First-principles data

compound & space group & case & functional & remark & result & experimental value \\
\hline
CsPu(SO4)2 & P-1 & - & r2SCAN & - & sizes of spin moments (with spin-orbit coupling, Pu) 4.30 μB; net spin moment (with spin-orbit coupling) 4.85 μB per formula unit & - \\
sodium indate & #166 & - & HSE06 & - & computed band gap 3.59 eV & band gap = 3.9 eV (powder) \\
C(111) [Fd-3m]/BN(0001) [P6_3/mmc] heterostructure & - & - & r2SCAN+rVV10 with HSE06 band edges & - & valence offset (film less substrate) -1.16 eV; conduction offset (film less substrate) -1.37 eV & - \\
MgHfBr6 & #146 & - & Meep, on r2SCAN+U with the gap of HSE06 & - & wire-grid extinction ratio at 248 nm 22.3 dB; wire-grid transmittance at 248 nm 51 % & - \\
Ga4GeSb2Se & #121 & - & r2SCAN with spin–orbit coupling & The undoped crystal's own electrons and holes change the coefficient by 10 μV/K or more up to 10¹⁹ per cm³ at 600 K and up to 10¹⁹ at 900 K, and the second set's often at heavier doping and lower temperature too. Those values, of which some even have their sign reversed, hang on the gap, and on giving electrons and holes the same relaxation time. r2SCAN usually makes a gap too narrow. HSE06 gives these bands a gap of 0.58 eV & undoped conductivity over relaxation time (a, 300 K) 0.010 ×10¹⁸ per Ω m s; undoped conductivity over relaxation time (a, 600 K) 0.31 ×10¹⁸ per Ω m s; undoped conductivity over relaxation time (a, 900 K) 1.3 ×10¹⁸ per Ω m s; undoped conductivity over relaxation time (c, 300 K) 0.0097 ×10¹⁸ per Ω m s; undoped conductivity over relaxation time (c, 600 K) 0.30 ×10¹⁸ per Ω m s; undoped conductivity over relaxation time (c, 900 K) 1.3 ×10¹⁸ per Ω m s & - \\
BaSr4Au2O8 & #139 & evaluated at temperature T = 600 K & r2SCAN & - & median free path (heat carriers) 8.5 nm; median speed (heat carriers) 2.7 km/s; median lifetime (heat carriers) 3.3 ps & - \\
zinc-blende indium monophosphide & #216 & P monovacancy paired with a substitutional Be impurity at the In site & r2SCAN & - & transition level above valence band (+2/0) 0.21 eV & - \\
γ2′-AuCd & - & - & r2SCAN & - & elastic constant (C11) 153 GPa; elastic constant (C12) 99.0 GPa; elastic constant (C13) 80.1 GPa; elastic constant (C22) 102 GPa; elastic constant (C23) 101 GPa; elastic constant (C33) 140 GPa & - \\
Zr2V6Sb9 & P4/nmm & 121Sb Mössbauer spectrum & r2SCAN & - & mean isomer shift against InSb 0.11 mm/s & - \\
YPt2Cu & #123 & - & r2SCAN & - & volume 16.7 Å³ per atom & - \\
Ga3AlO6 & #148 & - & r2SCAN & - & density 5.90 g/cm³; energy above competing phases 21 meV/atom; cohesive energy 5.29 eV/atom & - \\
Rb4CuCd3F12 & I4/mmm & - & r2SCAN+U & - & site moments (Cu) 0.82 μB & - \\
CsRbCa2Sb2 & P4mm & - & HSE06 & doubtful & hole mass (harmonic mean over directions) 2.236 m_e & - \\
Lu3Y13O24 & #1 & - & r2SCAN & - & elastic constant (C11) 250 GPa; elastic constant (C12) 102 GPa; elastic constant (C13) 101 GPa; elastic constant (C22) 246 GPa; elastic constant (C23) 107 GPa; elastic constant (C33) 245 GPa & - \\
CsS3 & #2 & n-type carriers & r2SCAN with spin–orbit coupling & - & Seebeck coefficient at 600 K (doping 1e+18 per cm³) -675 μV/K; Seebeck coefficient at 600 K (doping 1e+19 per cm³) -477 μV/K; Seebeck coefficient at 600 K (doping 1e+20 per cm³) -280 μV/K; Seebeck coefficient at 600 K (doping 1e+21 per cm³) -106 μV/K & - \\
C4H3NO3 & #14 & - & r2SCAN+rVV10 & - & shear modulus 7.2 GPa; Young's modulus 19.4 GPa; Poisson ratio 0.34; density 1.80 g/cm³; hydrostatic bulk modulus 19.5 GPa; universal anisotropy index 4.0 & - \\